Simulation summary

With r²SCAN, we obtain for collinsite (Ca$_2$Mg(PO$_4$)$_2$·2H$_2$O) an average electron effective mass of 0.50 mₑ.